Within r²SCAN, UCo2Ge2 (C2/m) is found to have a uranium 6d density of states at the Fermi energy per eV per uranium atom of 0.38, a uranium 5f density of states at the Fermi energy per eV per uranium atom of 1.33, a cobalt 3d density of states at the Fermi energy per eV per cobalt atom of 0.68, a germanium 4s density of states at the Fermi energy per eV per germanium atom of 0.015 and a germanium 4p density of states at the Fermi energy per eV per germanium atom of 0.18.

ScHf2Al3 (Imma) was studied in r²SCAN, where its scandium 3d density of states at the Fermi energy per eV per scandium atom equals 1.08, its hafnium 5d density of states at the Fermi energy per eV per hafnium atom equals 0.99 and its aluminum 3p density of states at the Fermi energy per eV per aluminum atom equals 0.24.

La2Cu4InSn3 (P-4m2) was studied in r²SCAN, where its lanthanum 5d density of states at the Fermi energy per eV per lanthanum atom equals 0.62, its lanthanum 4f density of states at the Fermi energy per eV per lanthanum atom equals 0.094, its copper 3d density of states at the Fermi energy per eV per copper atom equals 0.11, its indium 5s density of states at the Fermi energy per eV per indium atom equals 0.065, its indium 5p density of states at the Fermi energy per eV per indium atom equals 0.34 and its tin 5s density of states at the Fermi energy per eV per tin atom equals 0.029.

Pd6Pt2Au3 (P-1) was studied in r²SCAN, where its palladium 4d density of states at the Fermi energy per eV per palladium atom equals 1.09, its platinum 5d density of states at the Fermi energy per eV per platinum atom equals 1.45 and its gold 5d density of states at the Fermi energy per eV per gold atom equals 0.25.

La2CoGe (P2_1/m) was studied in r²SCAN, where its lanthanum 5d density of states at the Fermi energy per eV per lanthanum atom equals 0.74, its lanthanum 4f density of states at the Fermi energy per eV per lanthanum atom equals 0.065, its cobalt 3d density of states at the Fermi energy per eV per cobalt atom equals 0.58, its germanium 4s density of states at the Fermi energy per eV per germanium atom equals 0.031 and its germanium 4p density of states at the Fermi energy per eV per germanium atom equals 0.31.

Within r²SCAN, Ni5As (C2/m) is found to have a nickel 3d density of states at the Fermi energy per eV per nickel atom of 1.15, an arsenic 4s density of states at the Fermi energy per eV per arsenic atom of 0.052 and an arsenic 4p density of states at the Fermi energy per eV per arsenic atom of 0.23.

Within r²SCAN, MnRhPtGa (Pmmm) is found to have a manganese 3d density of states at the Fermi energy per eV per manganese atom of 0.16, a rhodium 4d density of states at the Fermi energy per eV per rhodium atom of 0.40, a platinum 5d density of states at the Fermi energy per eV per platinum atom of 0.16, a gallium 4s density of states at the Fermi energy per eV per gallium atom of 0.071 and a gallium 4p density of states at the Fermi energy per eV per gallium atom of 0.15.

Within r²SCAN, CrMn5Co6 (Immm) is found to have a chromium 3d density of states at the Fermi energy per eV per chromium atom of 0.89, a manganese 3d density of states at the Fermi energy per eV per manganese atom of 0.36 and a cobalt 3d density of states at the Fermi energy per eV per cobalt atom of 0.33.

Within r²SCAN, InNb6S8 (P-3) is found to have an indium 5s density of states at the Fermi energy per eV per indium atom of 0.040, an indium 5p density of states at the Fermi energy per eV per indium atom of 0.52, a niobium 4d density of states at the Fermi energy per eV per niobium atom of 0.30 and a sulfur 3p density of states at the Fermi energy per eV per sulfur atom of 0.051.

Within r²SCAN+rVV10, PdPt3In2Te6 (P-3m1) is found to have a palladium 4d density of states at the Fermi energy per eV per palladium atom of 0.47, a platinum 5d density of states at the Fermi energy per eV per platinum atom of 0.15, an indium 5s density of states at the Fermi energy per eV per indium atom of 0.12, an indium 5p density of states at the Fermi energy per eV per indium atom of 0.42, a tellurium 5s density of states at the Fermi energy per eV per tellurium atom of 0.032 and a tellurium 5p density of states at the Fermi energy per eV per tellurium atom of 0.28.

Ca2Ir2In3Ga (Cm) was studied in r²SCAN, where its calcium 3d density of states at the Fermi energy per eV per calcium atom equals 0.30, its iridium 5d density of states at the Fermi energy per eV per iridium atom equals 0.49, its indium 5s density of states at the Fermi energy per eV per indium atom equals 0.061, its indium 5p density of states at the Fermi energy per eV per indium atom equals 0.47, its gallium 4s density of states at the Fermi energy per eV per gallium atom equals 0.055 and its gallium 4p density of states at the Fermi energy per eV per gallium atom equals 0.45.

Within r²SCAN, ScNi9Ge2 (P4/mmm) is found to have a scandium 3d density of states at the Fermi energy per eV per scandium atom of 0.13, a nickel 3d density of states at the Fermi energy per eV per nickel atom of 0.69, a germanium 4s density of states at the Fermi energy per eV per germanium atom of 0.029 and a germanium 4p density of states at the Fermi energy per eV per germanium atom of 0.18.

Zr8Co2Ni (C2/m) was studied in r²SCAN, where its zirconium 4d density of states at the Fermi energy per eV per zirconium atom equals 0.74, its cobalt 3d density of states at the Fermi energy per eV per cobalt atom equals 0.38 and its nickel 3d density of states at the Fermi energy per eV per nickel atom equals 0.57.

Within r²SCAN+rVV10, Au2RuBr6 (C2/c) is found to have a gold 5d density of states at the Fermi energy per eV per gold atom of 0.12, a ruthenium 4d density of states at the Fermi energy per eV per ruthenium atom of 0.92 and a bromine 4p density of states at the Fermi energy per eV per bromine atom of 0.15.

MgIn5Ga (P4/mmm) was studied in r²SCAN, where its indium 5s density of states at the Fermi energy per eV per indium atom equals 0.13, its indium 5p density of states at the Fermi energy per eV per indium atom equals 0.32, its gallium 4s density of states at the Fermi energy per eV per gallium atom equals 0.12 and its gallium 4p density of states at the Fermi energy per eV per gallium atom equals 0.26.

Y8IrIn2 (C2/m) was studied in r²SCAN, where its yttrium 4d density of states at the Fermi energy per eV per yttrium atom equals 0.82, its iridium 5d density of states at the Fermi energy per eV per iridium atom equals 0.25, its indium 5s density of states at the Fermi energy per eV per indium atom equals 0.008 and its indium 5p density of states at the Fermi energy per eV per indium atom equals 0.26.